When YNbSi in P4/nmm is calculated with r2SCAN+SOC, the conventional cell volume (Z = 2) is 124.9 Å³.
We ran PBE on TiCoSi in P-62m, No. 189 and found that its conventional cell volume (9 atoms) is 116.7 Å³.
When HfZrTiSiO8 in I-4m2 is calculated with MACE-MPA-0+D3(BJ) (machine-learned potential), the conventional cell volume (Z = 2) is 281.5 Å³.
When Ce2OsPt3Si4 in P-4m2 is calculated with r2SCAN, the conventional cell volume is 175.1 Å³, the number of atoms in the cell is 10 and the volume per atom is 17.51 Å³.
We ran PET-OMat-S (machine-learned potential) on LaEuP2O8 in I-4m2 and found that its conventional cell volume is 329.3 Å³, its number of formula units Z is 2 and its volume per atom is 13.72 Å³.
We ran PBEsol on KCaZrNbO6 in F-43m, No. 216 and found that its conventional cell volume is 528.0 Å³, its number of formula units Z is 4 and its volume per atom is 13.20 Å³.
We ran HSE06 on MgInGaSiO6 in R3, No. 146 and found that its conventional cell volume (hexagonal axes, Z = 3) is 295.3 Å³ and its volume per atom is 9.845 Å³.
When Sr2TiPbO6 in P4/mmm, No. 123 is calculated with PBE, the conventional cell volume (10 atoms) is 141.9 Å³.
When Zn4(P2S6)3 in C2/m, No. 12 is calculated with HSE06+D3, the conventional cell volume is 1205 Å³, the number of atoms in the cell is 56 and the volume per atom is 21.52 Å³.
We ran MACE-MPA-0 (machine-learned potential) on Al2Au in I4/mcm, No. 140 and found that its conventional cell volume is 212.9 Å³, its number of atoms in the cell is 12 and its volume per atom is 17.74 Å³.
When SrNb2Se4 in Pbcm, No. 57 is calculated with r2SCAN, the conventional cell volume is 674.5 Å³, the number of atoms in the cell is 28 and the volume per atom is 24.09 Å³.
When MgPbO3 in Pm-3m is calculated with MACE-MPA-0 (machine-learned potential), the conventional cell volume (5 atoms) is 72.77 Å³.
We ran MACE-MPA-0 (machine-learned potential) on Pb2CdZnSe4 in Pmmm, No. 47 and found that its conventional cell volume (8 atoms) is 207.4 Å³ and its volume per atom is 25.93 Å³.
When perovskite KCoF3 in Pm-3m is calculated with r2SCAN+D4, the conventional cell volume (5 atoms) is 66.10 Å³.
We ran r2SCAN+rVV10 on MnCrTe2 in P4_2/mmc, No. 131 and found that its conventional cell volume (Z = 2) is 242.6 Å³.
When WMo2Ni in R-3m, No. 166 is calculated with PET-OMat-S (machine-learned potential), the conventional cell volume (hexagonal axes, Z = 3) is 179.6 Å³.
We ran HSEsol on Ti3SnC in Pm-3m and found that its conventional cell volume (Z = 1) is 72.76 Å³.
When rock-salt RbBr is calculated with HSE06, the conventional cell volume is 339.0 Å³ and the number of atoms in the cell is 8.
When rhombohedral Sb is calculated with r2SCAN, the conventional cell volume (hexagonal axes, 6 atoms) is 189.7 Å³ and the volume per atom is 31.61 Å³.
We ran r2SCAN on Hf3Ti2Ge3 in P6_3/mcm, No. 193 and found that its conventional cell volume (16 atoms) is 280.8 Å³.
When MnGaGe in P4/nmm, No. 129 is calculated with r2SCAN, the conventional cell volume is 97.08 Å³ and the number of atoms in the cell is 6.
We ran HSE06 on V3Cr5 in P4/mmm, No. 123 and found that its conventional cell volume (8 atoms) is 93.72 Å³.
When chalcopyrite CuInTe2 is calculated with HSEsol, the conventional cell volume (Z = 4) is 470.9 Å³.
When CoFCl in P2_1/m, No. 11 is calculated with r2SCAN+rVV10, the conventional cell volume (Z = 2) is 101.9 Å³.